SCAN0 run on tetragonal ZnAl2Te4 (zinc aluminum telluride) (P-42m, tetragonal) finished: volume of the conventional unit cell (7 atoms) = 211.6 Å³
DFT-PBE run on rhombohedral Al1 Ga1 In2 O6 (R3, rhombohedral) finished: unit cell volume (hexagonal axes) = 330.4 Å³, number of formula units Z = 3, volume per atom = 11.01 Å³
DFT-PBEsol run on tetragonal Hf1 Ni1 Ru1 Si2 (I-4m2, tetragonal) finished: volume of the conventional unit cell (Z = 2) = 141.1 Å³, volume per atom = 14.11 Å³
DFT-PBEsol run on CrTaAs2 (P-3m1) finished: unit cell volume = 66.03 Å³, number of atoms in the cell = 4
mBEEF run on cubic Ag3 Hf1 S4 (P-43m, cubic) finished: conventional cell volume = 231.2 Å³, number of formula units Z = 1
DFT-r2SCAN run on TiAgSi2 (P4/nmm) finished: unit cell volume (8 atoms) = 122.0 Å³, volume per atom = 15.25 Å³
AM05 run on orthorhombic Pd1 Si2 Zr2 (Immm, orthorhombic) finished: unit cell volume (Z = 2) = 166.4 Å³, volume per atom = 16.64 Å³
DFT-PBE run on layered lithium cobalt oxide (R-3m, rhombohedral) finished: conventional cell volume (hexagonal axes, 12 atoms) = 98.52 Å³, volume per atom = 8.210 Å³
r2SCAN+SOC run on trigonal Au2 Ba1 Ga2 Sc1 (P-3m1, trigonal) finished: volume of the conventional unit cell = 137.8 Å³, number of formula units Z = 1
r2SCAN+U run on hexagonal B4 Cr1 N1 O6 (P6_3mc, hexagonal) finished: unit cell volume = 377.3 Å³, number of formula units Z = 4, volume per atom = 7.860 Å³
SCAN+rVV10 run on 1T-palladium disulfide (P-3m1, trigonal) finished: unit cell volume (3 atoms) = 53.36 Å³
PET-OMAD-S (machine-learned potential) run on trigonal Ag1 Al3 Ni1 (P3m1, trigonal) finished: unit cell volume = 230.8 Å³, number of formula units Z = 3
DFT (LDA) run on tetragonal Ga2 Pd1 V1 (P4/mmm, tetragonal) finished: cell volume = 54.27 Å³, number of formula units Z = 1
DFT-r2SCAN run on ZnGa4Al5 (P2/m) finished: unit cell volume = 162.4 Å³, number of formula units Z = 1
PET-MAD-S 1.6 (machine-learned potential) run on tetragonal Pb8 S3 Se1 Te4 (I4/mmm, tetragonal) finished: volume of the conventional unit cell = 1007 Å³, number of atoms in the cell = 32
r2SCAN+rVV10 run on Ac2SiCl2 (P-3m1) finished: cell volume V (Z = 1) = 156.8 Å³, volume per atom = 31.37 Å³